First-principles data

| crystal | space group | method | result |
|---|---|---|---|
| BaCu4As2 | R-3m | DFT-r2SCAN | cell volume (hexagonal axes) 375.3 Å³; number of formula units Z 3; volume per atom 17.87 Å³ |
| PbSn$_{4}$S$_{2}$Te$_{3}$ | #139 | DFT-r2SCAN | cell volume (Z = 2) 602.4 Å³ |
| Zn$_{3}$SeS$_{2}$ | #9 | DFT-HSE06 | cell volume (24 atoms) 503.3 Å³; volume per atom 20.97 Å³ |
| HfTiNi$_{2}$P$_{2}$ | #31 | DFT-r2SCAN | cell volume 156.5 Å³; number of formula units Z 2; volume per atom 13.04 Å³ |
| ordered AlP$_{0.5}$As$_{0.5}$ | #8 | GFN1-xTB (tight binding) | cell volume 171.5 Å³; number of atoms in the cell 8 |
| Rh$_{2}$Se$_{3}$ | #60 | DFT-r2SCAN | cell volume 366.6 Å³; number of formula units Z 4; volume per atom 18.33 Å³ |
| Ge2SSe | I41/amd | BEEF-vdW | cell volume (16 atoms) 354.9 Å³ |
| ErCuW$_{2}$O$_{8}$ | #13 | DFT-r2SCAN | cell volume 288.0 Å³; number of atoms in the cell 24 |
| Fr6Se2IBr | P-6m2 | AM05 | cell volume 612.2 Å³; number of formula units Z 1 |
| BaCaSnBiO$_{6}$ | #216 | TPSS | cell volume (40 atoms) 607.9 Å³; volume per atom 15.20 Å³ |
| Mg$_{4}$CdHg$_{5}$S$_{2}$Se$_{8}$ | #6 | DFT-PBEsol | cell volume 540.0 Å³; number of formula units Z 1 |
| TaVC$_{2}$ | #166 | DFT-r2SCAN | cell volume (hexagonal axes) 121.7 Å³; number of atoms in the cell 12; volume per atom 10.14 Å³ |
| MoW$_{6}$ | #12 | MACE-MPA-0 (machine-learned potential) | cell volume 223.5 Å³; number of atoms in the cell 14; volume per atom 15.97 Å³ |
| YZnSn$_{2}$ | #129 | DFT-HSE06 | cell volume 185.9 Å³; number of atoms in the cell 8 |
| cubic Laves phase LaRu$_{2}$ | - | DFT-PBEsol | cell volume (Z = 8) 439.2 Å³; volume per atom 18.30 Å³ |
| LaFe$_{4}$Ga$_{8}$ | #139 | DFT-r2SCAN | cell volume 400.4 Å³; number of formula units Z 2; volume per atom 15.40 Å³ |
| CdBr2 | R-3m | HSE06+D3 | cell volume (hexagonal axes) 539.6 Å³; number of atoms in the cell 18 |
| Zr5Ge2Bi2 | Cmce | r2SCAN+rVV10 | cell volume 788.4 Å³; number of atoms in the cell 36 |
| MnAlF5 | Cmcm | DFT-PBE | cell volume 352.5 Å³; number of formula units Z 4 |
| NaAl$_{11}$O$_{17}$ | #194 | PBE+D3 | cell volume 619.4 Å³; number of formula units Z 2 |
| rock-salt CaSe | #225 | DFT (LDA) | cell volume 196.9 Å³; number of formula units Z 4; volume per atom 24.61 Å³ |
| HfZrB4 | P6/mmm | DFT-HSE06 | cell volume 60.05 Å³; number of formula units Z 1 |
| In$_{4}$SiS$_{3}$ | #65 | PET-OMAD-S (machine-learned potential) | cell volume (16 atoms) 342.3 Å³; volume per atom 21.39 Å³ |
| CrHf$_{3}$N$_{5}$ | #8 | DFT-r2SCAN | cell volume (18 atoms) 217.3 Å³; volume per atom 12.07 Å³ |